Task: estimate the r²SCAN+U result for Ni2SrF8 (space group C2) (T/K = 600).
Answer: median mean free path Λ of thermal energy carriers 4.0 nm, median speed of heat-carrying phonons 2.4 km s⁻¹ and κ-weighted median phonon relaxation time 1.5 ps

Q: What does r²SCAN with HSE06 band edges give for zirconium replacing thulium in WAcTmO6 (space group P312) (in the growth limit that most favours this defect) (remark: further charges may be stable)?
A: The defect formation energy ΔHD,q (q = +1, EF = EV) is -3.39 eV, the defect formation energy ΔHD,q (q = 0, EF = EV) is 0.22 eV and the defect formation energy ΔHD,q (q = -1, EF = EV) is 5.02 eV.

Q: What does r²SCAN+rVV10 give for amorphous Si60B32Zr8 oxide (remark: a learned potential made the glass)?
A: The density ρ is 2.32 g/cm3.

Task: estimate the DFT (r2SCAN) result for In2AgMg4 (space group Cmmm) (remark: metallic, and in good metals electrons carry most of the heat).
Answer: Pugh's ratio B/G 1.92, longitudinal wave velocity 4.15 km s⁻¹, shear-wave speed cs 2.30 km s⁻¹, mean sound velocity vm 2.57 km s⁻¹, Debye temperature (ΘD) 270 K and minimum lattice thermal conductivity κ_min 0.61 W/m-K